Computed values

[HSE06 hybrid DFT] tetragonal Sn₂Pd₄La (100) surface (No. 136), 8.0 Å slab (remark: doubtful: it includes the strain energy of another functional's geometry): surface energy = 0.99 J/m²